Formula	Symmetry	Case	Method	Remark	Result
tetragonal Hf<sub>2</sub>RhIn	P4/mmm	-	r2SCAN	metallic, and in good metals electrons carry most of the heat	bulk over shear modulus 2.41; longitudinal sound speed 4.05 km/s; transverse sound speed 2.09 km/s; mean sound speed 2.34 km/s; Debye temperature 260 K; minimum lattice thermal conductivity 0.64 W/(m K)
tetragonal Ba<sub>2</sub>MgPt<sub>4</sub>In<sub>3</sub>	P-4m2	-	r2SCAN	-	permittivity at 633 nm (ε1) -8.8; permittivity at 633 nm (ε2) 13
monoclinic Mg<sub>4</sub>Se<sub>3</sub>Te	Cm	-	MACE-MPA-0 (machine-learned potential)	-	shear modulus (Hill average) 16.01 GPa; Young's modulus (Hill average) 42.77 GPa; highest zone-centre vibration of the computed cell 279.9 cm⁻¹; Poisson's ratio (Hill average) 0.336; longitudinal speed of sound in a polycrystal 4.415 km/s; transverse speed of sound in a polycrystal 2.195 km/s
trigonal barium magnesium tantalum oxide	P-3m1	W<sub>Ta</sub>	r²SCAN with HSE06 band edges	further charges may be stable	unpaired electrons (charge +1) 0.00; unpaired electrons (charge 0) 1; unpaired electrons (charge -1) 2; unpaired electrons (charge -2) 3
Li10N3Br	P-6m2	+1% biaxial strain in the (0001) plane	MACE-MPA-0+D3(BJ) (machine-learned potential)	-	energy relative to the unstrained cell 0.900 meV/atom; mean in-plane stress, positive in tension 1.145 GPa
GaAl2Te3	C2/m	-	r²SCAN+SOC	-	undoped Seebeck coefficient (900 K) -223 μV/K
hexagonal Zr<sub>7</sub>Rh<sub>3</sub>	P6<sub>3</sub>mc	-	r2SCAN	-	volume 21 Å³ per atom
monoclinic Y<sub>6</sub>TeSe<sub>3</sub>S<sub>2</sub>	C2/m	-	r2SCAN	-	volume 24 Å³ per atom
monoclinic NaV<sub>4</sub>O<sub>8</sub>	Cm	-	r²SCAN+U	-	formation energy -2.4 eV per atom
monoclinic Sr<sub>2</sub>Bi<sub>3</sub>RuO<sub>12</sub>	C2	-	r2SCAN	-	shear modulus 39 GPa; Young's modulus 101 GPa
Mn2AsO6	P321	-	r²SCAN+U	has imaginary modes; without LO-TO splitting	highest zone-center phonon 727 cm⁻¹
antifluorite magnesium methanide	-	-1.5% biaxial strain in the (001) plane	r2SCAN	-	lowest optical phonon at the zone centre (negative if imaginary) 378.9 cm⁻¹; mean electronic relative permittivity 7.565; long-wavelength refractive index (mean over directions) 2.750; birefringence (extraordinary less ordinary index) -0.001
monoclinic lanthanum dititanate	-	N<sub>O</sub>, site 2a at 0.27 0.66 0.59	r²SCAN with HSE06 band edges	-	emission width at 300 K (electron capture at charge 0) 0.63 eV
orthorhombic Ba<sub>2</sub>VN<sub>3</sub>	Cmce	C<sub>N</sub>, site 8e at 0.25 0.28 0.25, in the growth that favours it most	r²SCAN with HSE06 band edges	further charges may be stable	formation energy with Fermi level at valence band top (charge 0) 1.61 eV; formation energy with Fermi level at valence band top (charge -1) 2.52 eV
SrCu5Ga7	Imm2	-	r2SCAN	-	resistivity times mean free path along worst axis 16.8 ×10⁻¹⁶ Ω m²
MgTi2O4	Fd-3m	+3% biaxial strain in the (110) plane, other dimensions held	GFN1-xTB (tight binding)	-	density of states within about 0.4 eV of the Fermi level 1.227 states/eV per atom; energy relative to the unstrained cell 14.29 meV/atom; mean in-plane stress, positive in tension 7.156 GPa
orthorhombic Sc<sub>6</sub>Ir<sub>5</sub>Cu	Immm	-	r2SCAN	-	absorption of a small sphere in water (400 to 700 nm) 23 μm²/μm³; absorption of a small sphere in water (700 to 1350 nm) 4.0 μm²/μm³
tetragonal lithium yttrium borohydride	P-42m	-	r²SCAN and r²SCAN+rVV10	signs depend on the cell's orientation	Pockels coefficient (r41) -1.97 pm/V; Pockels coefficient (r63) -1.13 pm/V
YZn2Ge2	Cmcm	-	r2SCAN	-	resistivity times mean free path along worst axis 30.7 ×10⁻¹⁶ Ω m²
tetragonal Ag<sub>2</sub>CuTeS<sub>4</sub>	I-4	-	r2SCAN	-	states at Fermi level with spin-orbit coupling 0.55 per eV per atom
tetragonal Hf<sub>2</sub>N<sub>2</sub>O	I4/mmm	-	PET-MAD-S 1.6 (machine-learned potential)	without LO-TO splitting	highest zone-center phonon 770 cm⁻¹
cubic AgHgF<sub>3</sub>	Pm-3m	-	PBEsol	-	formation energy -0.9 eV per atom
half-Heusler MgAuSn	F-43m	-	PBEsol+SOC	-	phonon-limited resistivity at 300 K 8 μΩ cm
rhombohedral CsMg<sub>2</sub>In<sub>2</sub>Cl<sub>7</sub>	R32	-	r²SCAN+rVV10	-	band centre from the valence band top (filled shells, Cl 3p) -2.49 eV